P63/mcm Zr5Si3(10-10) on F-43m YNiSb(110) by r²SCAN+rVV10 -> closest atomic contact across the interface 2.61 angstrom, interface dipole barrier 0.29 eV
TiC(100) on a ZnGa2Te4(100) substrate by r²SCAN+rVV10 -> closest atomic contact across the interface 3.05 angstrom, interface dipole barrier 0.150 eV
Zr(0001) on a Cu2WS4(001) substrate by r²SCAN+rVV10 -> closest atomic contact across the interface 2.50 angstrom, interface dipole barrier -0.42 eV
ScAl3(110) on a ZnAl2Te4(100) substrate by r²SCAN+rVV10 -> closest atomic contact across the interface 2.55 angstrom, interface dipole barrier -1.56 eV
La2BiO2(101) on a GaP(100) substrate by r²SCAN+rVV10 -> closest atomic contact across the interface 1.91 angstrom, interface dipole barrier -2.92 eV
TmAu(110) on an AlInAs2(100) [zincblende (110)] substrate by r²SCAN+rVV10 -> closest atomic contact across the interface 2.72 angstrom, interface dipole barrier -0.98 eV
YAg(100) on a NbP(001) substrate by r²SCAN+rVV10 -> closest atomic contact across the interface 3.01 angstrom
HfGe2(010) on an AlGaN2(100) [wurtzite (11-20)] substrate by r²SCAN+rVV10 -> closest atomic contact across the interface 2.13 angstrom, interface dipole barrier 0.72 eV
P42/mnm IrO2(110) on R-3m SrNiF6(11-20) by r²SCAN+rVV10 -> closest atomic contact across the interface 2.01 angstrom, interface dipole barrier -1.52 eV
Cu3TaSe4(100) on a Ba2OTe(001) substrate by r²SCAN+rVV10 -> closest atomic contact across the interface 2.48 angstrom
P6/mmm TaB2(10-11) on I-42d CuGaTe2(110) by r²SCAN+rVV10 -> closest atomic contact across the interface 2.11 angstrom, interface dipole barrier 0.05 eV
PtF4(010) on a BaHBr(101) substrate by r²SCAN+rVV10 -> closest atomic contact across the interface 2.39 angstrom
TiO2(112) (I41/amd) on a rhombohedral LaAlO3(01-12) substrate by r²SCAN+rVV10 -> closest atomic contact across the interface 1.82 angstrom
La2Sn2O7(100) on a GaP(100) substrate by r²SCAN+rVV10 -> closest atomic contact across the interface 1.90 angstrom
LuRh2(110) on a Te(10-10) substrate by r²SCAN+rVV10 -> closest atomic contact across the interface 2.58 angstrom, interface dipole barrier -0.30 eV
Pd(100) on an AlInN2(010) [wurtzite (10-10)] substrate by r²SCAN+rVV10 -> closest atomic contact across the interface 2.06 angstrom, interface dipole barrier 0.479 eV
Cu3TaS4(100) on a tetragonal ZrO2(001) substrate by r²SCAN+rVV10 -> closest atomic contact across the interface 1.88 angstrom
ScPt3(100) on a cubic PbTiO3(100) substrate by r²SCAN+rVV10 -> closest atomic contact across the interface 2.03 angstrom, interface dipole barrier 1.81 eV
trigonal SiO2(10-10) on a MnTiO3(01-12) substrate by r²SCAN+rVV10 -> closest atomic contact across the interface 1.62 angstrom
Sr(0001) on a BP(111)B substrate by r²SCAN+rVV10 -> closest atomic contact across the interface 3.04 angstrom, interface dipole barrier -1.83 eV
Ra(100) on a ferroelectric orthorhombic ZrO2(100) substrate by r²SCAN+rVV10 -> closest atomic contact across the interface 2.69 angstrom, interface dipole barrier -1.34 eV
Ni3P(110) on a cubic ZnS(110) substrate by r²SCAN+rVV10 -> closest atomic contact across the interface 2.20 angstrom, interface dipole barrier -0.261 eV
P41212 SiO2(100) on R-3m KDyS2(10-14) by r²SCAN+rVV10 -> closest atomic contact across the interface 2.11 angstrom
Zr2InN(0001) on a TlInS2(0001) substrate by r²SCAN+rVV10 -> closest atomic contact across the interface 2.92 angstrom, interface dipole barrier 1.12 eV
YB6(111) on a NdOBr(001) substrate by r²SCAN+rVV10 -> closest atomic contact across the interface 3.13 angstrom, interface dipole barrier 0.39 eV
V3B4(001) on a MgO(100) substrate, coincidence cell 2 by r²SCAN+rVV10 -> closest atomic contact across the interface 2.33 angstrom, interface dipole barrier 2.45 eV
Pt(100) on a NdSF(001) substrate by r²SCAN+rVV10 -> closest atomic contact across the interface 2.39 angstrom, interface dipole barrier 0.952 eV
MoN(10-10) on a tetragonal HfO2(001) substrate by r²SCAN+rVV10 -> closest atomic contact across the interface 1.99 angstrom
Pm-3n V3Ge(110) on Fm-3m BaO(100) by r²SCAN+rVV10 -> closest atomic contact across the interface 1.88 angstrom, interface dipole barrier 2.84 eV
SiO2(100) (I-42d) on a Th3P4(110) substrate by r²SCAN+rVV10 -> closest atomic contact across the interface 2.14 angstrom
SiO2(110) (I-42d) on a Gd3BiO3(001) substrate by r²SCAN+rVV10 -> closest atomic contact across the interface 1.63 angstrom
NbSi2(0001) on a NbAs(001) substrate by r²SCAN+rVV10 -> closest atomic contact across the interface 2.58 angstrom